With LDA, we obtain for AgIn₃Rh₂ (P4/mmm, tetragonal) a formation energy of -0.26 eV/atom.
Calculations on Co3Ni4 (I4/mmm) (at 4 GPa) with PBEsol yield a volume of 10.2 Å³/atom.
With r2SCAN+rVV10 with HSE06 band edges, we obtain for ML indium monoselenide supported on vanadium disulfide (remark: this method failed a lab check: a barrier's change between two contacts, against spectra) an electron barrier of 1.352 eV and a hole barrier of 1.06 eV.
With HSE06, we obtain for γ-FeLiO₂ a calculated band gap of 3.42 eV.
Calculations on Cu₃Mg₄ (P6/mmm, hexagonal) with r2SCAN yield a unscreened plasma energy of free electrons of 6.31 eV, a least unscreened plasma energy over polarisations of 5.88 eV, a lowest plasmon of 11.27 eV, a plasmonic quality −ε1/ε2 at 633 nm of 2.3, a sunlight absorbed by an opaque piece of 18 % and a daylight through a 10 nm film of 28 %.
Experimentally, CoAl (Pm-3m) has a bulk modulus of 162 GPa (CsCl type). Calculations on B2 CoAl (Pm-3m) with r2SCAN yield a bulk modulus of 177 GPa.
Calculations on Gd₂O₁₁Ti₄ (C2/c, monoclinic) with r2SCAN yield an elastic constant (C44) of 79.6 GPa, an elastic constant (C55) of 80.2 GPa, an elastic constant (C66) of 65.9 GPa, an elastic constant (C15) of 15.7 GPa, an elastic constant (C25) of -7.4 GPa and an elastic constant (C35) of -5.5 GPa.
Calculations on o-PSi with r2SCAN+rVV10 yield a spontaneous polarisation of 0.0 μC/cm², a switching barrier upper bound of 3.2 meV/atom, a polar well depth upper bound of 3.2 meV/atom and a non-polar reference's energy above the crystal of 3.2 meV/atom.
With r2SCAN+SOC, we obtain for Bi2Ge3S6 (C2/m) (remark: The undoped crystal's own electrons and holes change the coefficient by 10 μV/K or more up to 10¹⁸ per cm³ at 300 K, up to 10¹⁹ at 600 K and up to 10²⁰ at 900 K, and the second set's often at heavier doping and lower temperature too. Those values, of which some even have their sign reversed, hang on the gap, and on giving electrons and holes the same relaxation time. r2SCAN usually makes a gap too narrow. HSE06 gives these bands a gap of 0.38 eV) a undoped Seebeck coefficient with scattering by density of states (300 K) of -57 μV/K, a undoped Seebeck coefficient with scattering by density of states (600 K) of -104 μV/K and a undoped Seebeck coefficient with scattering by density of states (900 K) of -92 μV/K.
With r2SCAN with HSE06 band edges, we obtain for Nb at the Ti position in Cu₂Te₃Ti (C2/m, monoclinic) (at the allowed chemical potentials that minimize its formation energy) (remark: further charges may be stable) a formation energy with Fermi level at valence band top (charge +1) of 0.46 eV and a formation energy with Fermi level at valence band top (charge 0) of 0.72 eV.
With HSE06, we obtain for F₇NpTl₃ (Cm, monoclinic) a calculated band gap of 4.08 eV.
With r2SCAN+SOC, we obtain for valence-band holes in O₂S₃Sb₂Sr₂ (C2/m, monoclinic) a highest power factor over relaxation time (300 K) of 8.7 ×10¹⁰ W/(m K² s), a highest power factor over relaxation time (600 K) of 28 ×10¹⁰ W/(m K² s) and a highest power factor over relaxation time (900 K) of 48 ×10¹⁰ W/(m K² s).
Calculations on electrons in LaAgF4 (P4/mmm) with r2SCAN+SOC yield a highest power factor over relaxation time (300 K) of 3.2 ×10¹⁰ W/(m K² s), a highest power factor over relaxation time (600 K) of 8.8 ×10¹⁰ W/(m K² s) and a highest power factor over relaxation time (900 K) of 16 ×10¹⁰ W/(m K² s).
Calculations on a film of TaIr₃ on c-BN (001) with r2SCAN with HSE06 band edges (remark: this method failed its lab check) yield an electron barrier of 3.56 eV and a hole barrier of 2.22 eV.
With r2SCAN+rVV10, we obtain for Rb3Pr3P4S16 (P-1) a bulk over shear modulus of 1.93, a longitudinal sound speed of 3.30 km/s, a transverse sound speed of 1.83 km/s, a mean sound speed of 2.04 km/s, a Debye temperature of 203 K and a minimum lattice thermal conductivity of 0.43 W/(m K).
Calculations on TlTiVO5 (Pna21) with r2SCAN+U yield a density of 5.22 g/cm³ and an energy above competing phases of 1 meV/atom.
Calculations on Co4Ni (P63/mmc) with PBEsol+DMFT at 600 K with a fixed double counting, paramagnetic yield a paramagnet's gap by DMFT of 0.0 eV, a mass enhancement by DMFT of 2.24, an electronic heat capacity coefficient γ by DMFT, per formula unit of 100.0 mJ/(mol K²), a largest instantaneous local moment along one axis by DMFT of 1.64 μB and a paramagnet's largest lasting local moment along one axis by DMFT of 0.88 μB.
Calculations on MoS₈V₃ (Cm, monoclinic) with r2SCAN+rVV10 yield an elastic constant (C44) of 70.4 GPa, an elastic constant (C55) of 14.9 GPa, an elastic constant (C66) of 13.5 GPa, an elastic constant (C15) of 0.6 GPa, an elastic constant (C25) of -0.1 GPa and an elastic constant (C35) of -14.9 GPa.
Calculations on Mg2OSe (Pmmn) with r2SCAN yield a shear modulus of 55 GPa and a Young's modulus of 138 GPa.
With r2SCAN, we obtain for CaMg₆Y₂ (P6/mmm, hexagonal) a reflectance (450 nm) of 59 %, a reflectance (550 nm) of 60 %, a reflectance (633 nm) of 62 % and a reflectance (650 nm) of 62 %.
With HSE06, we obtain for ClMoO₄Sc (C2/m, monoclinic) a calculated band gap of 4.51 eV.
With r2SCAN, we obtain for AgAuBaMg₂ (I4mm, tetragonal) a permittivity at 633 nm (ε1) of -12 and a permittivity at 633 nm (ε2) of 11.
With PET-OMat-S (machine-learned potential), we obtain for CoTi₂Zn (P4/mmm, tetragonal) a shear modulus (Hill average) of 34.22 GPa, a Young's modulus (Hill average) of 94.60 GPa, an elastic constant C11 of 171.1 GPa, an elastic constant C12 of 121.3 GPa, an elastic constant C13 of 116.7 GPa and an elastic constant C33 of 154.7 GPa.
Calculations on BaAg2SnTe3Se (P1) with HSE06 yield a calculated least direct gap of 0.66 eV, a calculated band gap with spin-orbit coupling of 0.68 eV and a calculated least direct gap with spin-orbit coupling of 0.68 eV.